r²SCAN gives LiNbFeSn (F-43m) an electron density of states mass of 1.0 m_e, an effective density of conduction states at 300 K of 2.5e+19 per cm³, a distance to the next conduction band of 0.32 eV, a hole mass of 0.94 m_e, a hole density of states mass of 3.8 m_e and an effective density of valence states at 300 K of 1.9e+20 per cm³.

r²SCAN gives Tl2BaCeF8 (Pmmm) an electron density of states mass of 20 m_e, an effective density of conduction states at 300 K of 2.3e+21 per cm³, a distance to the next conduction band of 0.07 eV, a hole mass of 3.8 m_e, a hole density of states mass of 5.0 m_e and an effective density of valence states at 300 K of 2.8e+20 per cm³.

r²SCAN+U predicts that RaV2F6 (P-31m) has an electron density of states mass of 0.53 m_e, an effective density of conduction states at 300 K of 9.6e+18 per cm³, a distance to the next conduction band of its spin of 1.90 eV and a distance to the next valence band of its spin of 0.00 eV.

r²SCAN predicts that LaGeO3Cl (C2/m) has an electron density of states mass of 0.78 m_e, an effective density of conduction states at 300 K of 1.7e+19 per cm³, a distance to the next conduction band of 0.42 eV, a hole mass of 3.4 m_e, a hole density of states mass of 6.2 m_e and an effective density of valence states at 300 K of 3.8e+20 per cm³.

r²SCAN+U gives RbNiRhF6 (P312) an electron density of states mass of 24 m_e, an effective density of conduction states at 300 K of 2.9e+21 per cm³, a distance to the next conduction band of its spin of 0.01 eV, a distance to the conduction bottom of the other spin of 0.00 eV, a hole density of states mass of 39 m_e and an effective density of valence states at 300 K of 6.1e+21 per cm³.

r²SCAN+U+rVV10 predicts that TlCuCoCl5 (P1) has an electron density of states mass of 12 m_e, an effective density of conduction states at 300 K of 1.1e+21 per cm³, a distance to the next conduction band of its spin of 0.29 eV, a hole mass of 5.7 m_e, a hole density of states mass of 5.2 m_e and an effective density of valence states at 300 K of 3e+20 per cm³.

r²SCAN predicts that Pb13O10Br6 (C2/c) has an electron density of states mass of 0.49 m_e, an effective density of conduction states at 300 K of 8.5e+18 per cm³, a distance to the next conduction band of 0.05 eV, a hole mass of 4.0 m_e, a hole density of states mass of 4.8 m_e and an effective density of valence states at 300 K of 2.7e+20 per cm³.

r²SCAN predicts that KNa2NpO4 (Fmmm) has an electron density of states mass of 18 m_e, an effective density of conduction states at 300 K of 1.9e+21 per cm³, a distance to the next conduction band of its spin of 0.03 eV, a hole mass of 13 m_e, a hole density of states mass of 13 m_e and an effective density of valence states at 300 K of 1.2e+21 per cm³.

r²SCAN+rVV10 predicts that CsCeS2Cl (P2_1/m) has an electron density of states mass of 31 m_e, an effective density of conduction states at 300 K of 4.4e+21 per cm³, a distance to the next conduction band of 0.00 eV, a hole mass of 3.6 m_e, a hole density of states mass of 5.0 m_e and an effective density of valence states at 300 K of 2.8e+20 per cm³.

r²SCAN gives La3NiSiS7 (P1) an electron density of states mass of 7.3 m_e, an effective density of conduction states at 300 K of 4.9e+20 per cm³, a distance to the next conduction band of its spin of 0.35 eV, a hole mass of 30 m_e, a hole density of states mass of 9.6 m_e and an effective density of valence states at 300 K of 7.5e+20 per cm³.

r²SCAN gives PbReO4I (Pmn2_1) an electron density of states mass of 4.6 m_e, an effective density of conduction states at 300 K of 2.5e+20 per cm³, a distance to the next conduction band of 0.00 eV, a hole mass of 0.73 m_e, a hole density of states mass of 6.4 m_e and an effective density of valence states at 300 K of 4.1e+20 per cm³.

r²SCAN gives α-Sm2S3 an electron density of states mass of 0.39 m_e, an effective density of conduction states at 300 K of 6.2e+18 per cm³, a distance to the next conduction band of 0.61 eV, a hole mass of 0.85 m_e, a hole density of states mass of 2.7 m_e and an effective density of valence states at 300 K of 1.1e+20 per cm³.

r²SCAN gives KBa2PaO5 (Immm) an electron density of states mass of 2.4 m_e, an effective density of conduction states at 300 K of 9.1e+19 per cm³, a distance to the next conduction band of 0.33 eV, a hole mass of 1.7 m_e, a hole density of states mass of 1.8 m_e and an effective density of valence states at 300 K of 5.9e+19 per cm³.

r²SCAN+U gives SrLaFeO4 (I4mm) an electron density of states mass of 11 m_e, an effective density of conduction states at 300 K of 9e+20 per cm³, a distance to the next conduction band of its spin of 0.00 eV, a hole mass of 0.89 m_e, a hole density of states mass of 3.5 m_e and an effective density of valence states at 300 K of 1.6e+20 per cm³.

r²SCAN gives Sr3CuTa2O9 (C2/m) an electron density of states mass of 5.9 m_e, an effective density of conduction states at 300 K of 3.6e+20 per cm³, a distance to the next conduction band of its spin of 1.59 eV, a hole mass of 1.7 m_e, a hole density of states mass of 5.0 m_e and an effective density of valence states at 300 K of 2.8e+20 per cm³.

r²SCAN predicts that Tb2O3 (C2/m) has an electron density of states mass of 1.1 m_e, an effective density of conduction states at 300 K of 3e+19 per cm³, a distance to the next conduction band of 0.71 eV, a hole mass of 3.6 m_e, a hole density of states mass of 4.8 m_e and an effective density of valence states at 300 K of 2.7e+20 per cm³.

r²SCAN gives Sr3Cu2Fe2O5Se2 (I4/mmm) an electron density of states mass of 27 m_e, an effective density of conduction states at 300 K of 3.5e+21 per cm³, a distance to the next conduction band of its spin of 0.00 eV, a hole mass of 1.0 m_e, a hole density of states mass of 3.5 m_e and an effective density of valence states at 300 K of 1.7e+20 per cm³.

r²SCAN+rVV10 predicts that CsBiMgSe3 (P2_1/m) has an electron density of states mass of 0.74 m_e, an effective density of conduction states at 300 K of 1.6e+19 per cm³, a distance to the next conduction band of 0.55 eV, a hole mass of 1.1 m_e, a hole density of states mass of 2.7 m_e and an effective density of valence states at 300 K of 1.1e+20 per cm³.

r²SCAN predicts that Na4Ag2BiP (Amm2) has an electron density of states mass of 0.57 m_e, an effective density of conduction states at 300 K of 1.1e+19 per cm³, a distance to the next conduction band of 0.09 eV, a hole mass of 0.63 m_e, a hole density of states mass of 0.78 m_e and an effective density of valence states at 300 K of 1.7e+19 per cm³.

r²SCAN+rVV10 predicts that Ba3CaTe4 (P2/c) has an electron density of states mass of 0.86 m_e, an effective density of conduction states at 300 K of 2e+19 per cm³, a distance to the next conduction band of 0.00 eV, a hole mass of 0.67 m_e, a hole density of states mass of 1.2 m_e and an effective density of valence states at 300 K of 3.2e+19 per cm³.

r²SCAN gives Nd3SbO7 (Cmcm) an electron density of states mass of 0.57 m_e, an effective density of conduction states at 300 K of 1.1e+19 per cm³, a distance to the next conduction band of 1.42 eV, a hole mass of 1.7 m_e, a hole density of states mass of 2.2 m_e and an effective density of valence states at 300 K of 8.3e+19 per cm³.